Computed values

We ran r2SCAN+rVV10 on a HoAs (100)/BaSrTi2O6 (110) [perovskite (100)] junction and found that its shortest interatomic distance across the interface is 2.36 Å and its interfacial dipole is -0.169 eV.

When an Au (110)/SrP (10-10) junction is calculated with r2SCAN+rVV10, the shortest interatomic distance across the interface is 2.37 Å and the interfacial dipole is 2.11 eV.

We ran r2SCAN+rVV10 on a ZrW2 (111)/hexagonal BN (0001) junction and found that its shortest interatomic distance across the interface is 2.41 Å and its interfacial dipole is 0.60 eV.

We ran r2SCAN+rVV10 on an Au (100)/RuSi (100) junction and found that its shortest interatomic distance across the interface is 2.40 Å and its interfacial dipole is 0.459 eV.